With r²SCAN+rVV10 shifted to the HSE06 gap, we obtain for SiH2SeS (P1) a theoretical onset–gap separation (E_onset − E_gap) of 1.85 eV, a direct absorption edge (α = 10 μm⁻¹) of 4.87 eV, a direct absorption coefficient at 589 nm of 0.00 per μm and an ideal solar conversion efficiency of a 0.5 micron thick PV cell without phonon-assisted absorption of 1.4 %.
With r²SCAN+rVV10 shifted to the HSE06 gap, we obtain for ZrSnS4 (Pmn2_1) a theoretical onset–gap separation (E_onset − E_gap) of 0.80 eV, a direct absorption edge (α = 10 μm⁻¹) of 2.36 eV, a direct absorption coefficient at 589 nm of 7.8 per μm and an ideal solar conversion efficiency of a 0.5 micron thick PV cell without phonon-assisted absorption of 13.7 %.
With r²SCAN+U shifted to the HSE06 gap, we obtain for Li2Fe3VO8 (R-3m) a theoretical onset–gap separation (E_onset − E_gap) of 0.05 eV, a direct absorption edge (α = 10 μm⁻¹) of 2.50 eV, a direct absorption coefficient at 589 nm of 0.00 per μm and an ideal solar conversion efficiency of a 0.5 micron thick PV cell without phonon-assisted absorption of 15.6 %.
Calculations on Ba2LaCo2TaO8 (P2/m) with r²SCAN+U shifted to the HSE06 gap yield a theoretical onset–gap separation (E_onset − E_gap) of 1.80 eV, a direct absorption edge (α = 10 μm⁻¹) of 4.41 eV, a direct absorption coefficient at 589 nm of 0.012 per μm and an ideal solar conversion efficiency of a 0.5 micron thick PV cell without phonon-assisted absorption of 0.9 %.
Calculations on Li2InGaTe4 (I-4) with r²SCAN+rVV10 shifted to the HSE06 gap yield a theoretical onset–gap separation (E_onset − E_gap) of 0.10 eV, a direct absorption edge (α = 10 μm⁻¹) of 2.92 eV, a direct absorption coefficient at 589 nm of 0.00 per μm and an ideal solar conversion efficiency of a 0.5 micron thick PV cell without phonon-assisted absorption of 11.3 %.
Calculations on Tl2CaUSe4 (P2/m) with r²SCAN+rVV10 shifted to the HSE06 gap yield a theoretical onset–gap separation (E_onset − E_gap) of 0.94 eV, a direct absorption edge (α = 10 μm⁻¹) of 2.98 eV, a direct absorption coefficient at 589 nm of 0.0068 per μm and an ideal solar conversion efficiency of a 0.5 micron thick PV cell without phonon-assisted absorption of 8.4 %.
With r²SCAN shifted to the HSE06 gap, we obtain for Rb3RhF7 (Cm) a theoretical onset–gap separation (E_onset − E_gap) of 0.06 eV, a direct absorption edge (α = 10 μm⁻¹) of 5.42 eV, a direct absorption coefficient at 589 nm of 0.00 per μm and an ideal solar conversion efficiency of a 0.5 micron thick PV cell without phonon-assisted absorption of 4.5 %.
Calculations on Sb2AsS2 (C2/m) with r²SCAN+rVV10 shifted to the HSE06 gap yield a theoretical onset–gap separation (E_onset − E_gap) of 0.26 eV, a direct absorption edge (α = 10 μm⁻¹) of 1.82 eV, a direct absorption coefficient at 589 nm of 17 per μm and an ideal solar conversion efficiency of a 0.5 micron thick PV cell without phonon-assisted absorption of 16.6 %.
Calculations on YScSe3 (C2/m) with r²SCAN+rVV10 shifted to the HSE06 gap yield a theoretical onset–gap separation (E_onset − E_gap) of 0.92 eV, a direct absorption edge (α = 10 μm⁻¹) of 2.70 eV, a direct absorption coefficient at 589 nm of 0.00 per μm and an ideal solar conversion efficiency of a 0.5 micron thick PV cell without phonon-assisted absorption of 8.7 %.
With r²SCAN+rVV10 shifted to the HSE06 gap, we obtain for RbKPuBr6 (P-31c) a theoretical onset–gap separation (E_onset − E_gap) of 0.34 eV, a direct absorption edge (α = 10 μm⁻¹) of 3.09 eV, a direct absorption coefficient at 589 nm of 0.00 per μm and an ideal solar conversion efficiency of a 0.5 micron thick PV cell without phonon-assisted absorption of 12.5 %.
With r²SCAN shifted to the HSE06 gap, we obtain for Sm2PuN4 (Pbam) (remark: 4f levels left out) a theoretical onset–gap separation (E_onset − E_gap) of 0.04 eV, a direct absorption edge (α = 10 μm⁻¹) of 2.07 eV and an ideal solar conversion efficiency of a 0.5 micron thick PV cell without phonon-assisted absorption of 20.9 %.
With r²SCAN+U shifted to the HSE06 gap, we obtain for FeTi3Sb2(PO4)6 (R3) a theoretical onset–gap separation (E_onset − E_gap) of 0.01 eV, a direct absorption edge (α = 10 μm⁻¹) of 1.89 eV, a direct absorption coefficient at 589 nm of 0.00 per μm and an ideal solar conversion efficiency of a 0.5 micron thick PV cell without phonon-assisted absorption of 9.2 %.
Calculations on CuZnPdO4 (Imma) with r²SCAN shifted to the HSE06 gap yield a theoretical onset–gap separation (E_onset − E_gap) of 0.61 eV, a direct absorption edge (α = 10 μm⁻¹) of 3.04 eV, a direct absorption coefficient at 589 nm of 0.00 per μm and an ideal solar conversion efficiency of a 0.5 micron thick PV cell without phonon-assisted absorption of 10.6 %.
With r²SCAN shifted to the HSE06 gap, we obtain for PrPS (Pnma) (remark: 4f levels left out) a theoretical onset–gap separation (E_onset − E_gap) of 0.72 eV, a direct absorption edge (α = 10 μm⁻¹) of 2.93 eV, a direct absorption coefficient at 589 nm of 6.5 per μm and an ideal solar conversion efficiency of a 0.5 micron thick PV cell without phonon-assisted absorption of 12.6 %.
With r²SCAN+rVV10 shifted to the HSE06 gap, we obtain for Sr6P3N (R-3) a theoretical onset–gap separation (E_onset − E_gap) of 0.39 eV, a direct absorption edge (α = 10 μm⁻¹) of 2.50 eV, a direct absorption coefficient at 589 nm of 1.3 per μm and an ideal solar conversion efficiency of a 0.5 micron thick PV cell without phonon-assisted absorption of 18.5 %.
Calculations on Pb2GeI6 (R-3m) with r²SCAN+rVV10 shifted to the HSE06 gap yield a theoretical onset–gap separation (E_onset − E_gap) of 0.60 eV, a direct absorption edge (α = 10 μm⁻¹) of 3.36 eV, a direct absorption coefficient at 589 nm of 0.00 per μm and an ideal solar conversion efficiency of a 0.5 micron thick PV cell without phonon-assisted absorption of 6.0 %.
With r²SCAN+rVV10 shifted to the HSE06 gap, we obtain for Ga4GeSe7 (Pc) a theoretical onset–gap separation (E_onset − E_gap) of 0.12 eV, a direct absorption edge (α = 10 μm⁻¹) of 3.22 eV, a direct absorption coefficient at 589 nm of 0.00 per μm and an ideal solar conversion efficiency of a 0.5 micron thick PV cell without phonon-assisted absorption of 8.7 %.
With r²SCAN+rVV10 shifted to the HSE06 gap, we obtain for KLaS4 (P4/nbm) a theoretical onset–gap separation (E_onset − E_gap) of 0.88 eV, a direct absorption edge (α = 10 μm⁻¹) of 3.59 eV, a direct absorption coefficient at 589 nm of 0.00 per μm and an ideal solar conversion efficiency of a 0.5 micron thick PV cell without phonon-assisted absorption of 3.1 %.
With r²SCAN+rVV10 shifted to the HSE06 gap, we obtain for Cs2ZnGeTe4 (I-42m) a theoretical onset–gap separation (E_onset − E_gap) of 0.78 eV, a direct absorption edge (α = 10 μm⁻¹) of 2.38 eV, a direct absorption coefficient at 589 nm of 0.45 per μm and an ideal solar conversion efficiency of a 0.5 micron thick PV cell without phonon-assisted absorption of 11.7 %.
With r²SCAN+U shifted to the HSE06 gap, we obtain for Sr5Fe4WO15 (C2/m) a theoretical onset–gap separation (E_onset − E_gap) of 0.11 eV, a direct absorption edge (α = 10 μm⁻¹) of 0.91 eV, a direct absorption coefficient at 589 nm of 19 per μm and an ideal solar conversion efficiency of a 0.5 micron thick PV cell without phonon-assisted absorption of 18.9 %.
Calculations on livingstonite HgSb4S8 with r²SCAN+rVV10 shifted to the HSE06 gap yield a theoretical onset–gap separation (E_onset − E_gap) of 0.35 eV, a direct absorption edge (α = 10 μm⁻¹) of 2.55 eV, a direct absorption coefficient at 589 nm of 1.5 per μm and an ideal solar conversion efficiency of a 0.5 micron thick PV cell without phonon-assisted absorption of 16.9 %.
With r²SCAN+rVV10 shifted to the HSE06 gap, we obtain for AsSe2 (C2) a theoretical onset–gap separation (E_onset − E_gap) of 0.13 eV, a direct absorption edge (α = 10 μm⁻¹) of 2.37 eV, a direct absorption coefficient at 589 nm of 6.3 per μm and an ideal solar conversion efficiency of a 0.5 micron thick PV cell without phonon-assisted absorption of 22.8 %.
Calculations on MnAs3O9 (C222_1) with r²SCAN+U shifted to the HSE06 gap yield a theoretical onset–gap separation (E_onset − E_gap) of 0.21 eV, a direct absorption edge (α = 10 μm⁻¹) of 3.74 eV, a direct absorption coefficient at 589 nm of 0.00 per μm and an ideal solar conversion efficiency of a 0.5 micron thick PV cell without phonon-assisted absorption of 14.7 %.
Calculations on PuP2IO8 (C2/m) with r²SCAN shifted to the HSE06 gap yield a theoretical onset–gap separation (E_onset − E_gap) of 0.04 eV, a direct absorption edge (α = 10 μm⁻¹) of 1.92 eV and an ideal solar conversion efficiency of a 0.5 micron thick PV cell without phonon-assisted absorption of 28.2 %.